Simulation summary

According to HSE06 hybrid DFT, the boron-scandium pair (B_{Al}–Sc_{Al}) in wurtzite AlN has a net spin moment (charge +1) of 1 μB, a net spin moment (charge 0) of 0 μB and a net spin moment (charge -1) of 1 μB.
According to HSE06 hybrid DFT, a strontium-for-zirconium substitution in baddeleyite (O2Zr) (remark: the host may rearrange around Sr_Zr(0)) has a net spin moment (charge 0) of 0 μB.
According to HSE06 hybrid DFT, the niobium-scandium pair (Nb_{Hf}–Sc_{Hf}) in monoclinic HfO2 has a net spin moment (charge +1) of 1 μB, a net spin moment (charge 0) of 0 μB, a net spin moment (charge -1) of 1 μB and a net spin moment (charge -2) of 2 μB.
At the HSE06 hybrid DFT level, the boron-germanium pair (B_{Ga}–Ge_{Ga}) in wurtzite GaN [P63mc, no. 186] shows a net spin moment (charge +1) of 0 μB.
According to HSE06 hybrid DFT, the strontium-yttrium pair (Sr_{Hf}–Y_{Hf}) in ordered Hf0.5Zr0.5O2 [Pc, no. 7] (ordered alloy) (remark: the host may rearrange around Sr_Hf–Y_Hf(+2); another spin is within 0.1 eV) has a net spin moment (charge +2) of 3 μB.
According to HSE06 hybrid DFT, the carbon-phosphorus pair (C_{N}–P_{Si}) in sinoite (N2OSi2) has a net spin moment (charge +1) of 1 μB, a net spin moment (charge 0) of 0 μB and a net spin moment (charge -2) of 0 μB.
At the HSE06 hybrid DFT level, the carbon-fluorine pair (C_{i}–F_{i}) in 4H-CSi [P63mc, no. 186] (remark: the host may rearrange around C_i–F_i(0)) shows a net spin moment (charge 0) of 1 μB.